ZnRuNiTa in I-4m2, No. 119
functional: r²SCAN
mean atoms-in-molecules (AIM) basin volume for Ta: 13.2 Å³
mean atoms-in-molecules (AIM) basin volume for Ni: 12.8 Å³
mean atoms-in-molecules (AIM) basin volume for Ru: 17.4 Å³
mean atoms-in-molecules (AIM) basin volume for Zn: 11.6 Å³